crystal	symmetry	system	functional	result
LaMn₂Si₂C	P4/mmm	spins alternating (001) planes	r²SCAN	calculated band gap Eg 0.00 eV
CdAlSbTe	R3m	carbon dopant on an antimony site (CSb), in the growth that favours it most	r2SCAN+rVV10 with HSE06 band edges	defect formation energy with EF halfway between the VBM and CBM 2.33 eV
K₂NaMoF₆(210) surface	Fm3̄m	top layer a half-occupied layer of K₂F₂, then NaMoF₄	r2SCAN+U	displacement of surface fluorine atoms away from the middle of the slab -0.46 angstrom; displacement of surface potassium atoms away from the middle of the slab -0.34 angstrom
CaIn2HfO6	R3	-	r²SCAN	electron mass m* in the basal (ab) plane 0.39 mₑ; electron m* (∥ c) 0.36 mₑ
Be₂Si₂PSb₃	C2	-	PET-OMat-S (machine-learned potential)	formation energy per atom -0.01 eV atom⁻¹
Ca₃MnN₃	Cmcm	at 600 K	r²SCAN	phonon thermal conductivity in the a direction inside one 100 nm grain 2.6 W m-1 K-1; κL along b in a single 100 nm grain 2.9 W m-1 K-1; intragrain lattice thermal conductivity along c for a grain size of 100 nm 3.5 W m-1 K-1
Sn₃IrS₈	R3̄m	119Sn Mössbauer spectrum	r2SCAN+rVV10	Sn Mössbauer shift δ (w.r.t. CaSnO₃ or SnO₂) 1.34 mm/s; tin quadrupole splitting Δ 0.51 mm/s; zz component of the Sn electric-field-gradient tensor in its principal axis system -5.93 ×10²¹ V/m²; ηQ(Sn) 0.48
Gd₂Mo₂C₃	C2/m	-	r²SCAN	Drude plasma energy ħΩ_p 2.53 eV; root mean square (RMS) electron velocity on the Fermi surface 4.15 ×10⁵ m/s; resistivity–mean free path product (ρλ) 34.0 ×10⁻¹⁶ Ω m²; lowest free-carrier plasma energy 1.66 eV; maximum Drude plasma frequency 3.06 eV; ρλ product along the best axis 25.0 ×10⁻¹⁶ Ω m²
SbP3O9	Cc	-	r²SCAN	elastic modulus c11 83.2 GPa; elastic modulus c12 23.9 GPa; elastic modulus c13 29.9 GPa; elastic modulus c22 55.7 GPa; elastic modulus c23 36.3 GPa; elastic modulus c33 91.3 GPa
HoRhGe2	Immm	-	r²SCAN	optical dielectric constant (real part, 633 nm) 5.0; optical dielectric constant (imaginary part, 633 nm) 16
Ra4ZrTi3O12	I4mm	-	HSE	mass density 7.90 g cm⁻³; formation energy with respect to competing phases 20 meV/atom
NaMnAs₂O₇	C2	-	r2SCAN+U	pressure derivative of the band gap 5.6 meV/GPa; calculated volumetric deformation potential of the energy gap -0.55 eV; calculated direct band gap deformation potential ∂Eg,dir/∂ln V -1.02 eV; volume scaling exponent of the magnetic moment 0.18; bulk modulus (K) 97.9 GPa